crystal & symmetry & theory & calculated G0W0 band gap [eV] \\
\hline
Zn₂Sn₂As₃P & C2 & G0W0 from r2SCAN & 0.96 \\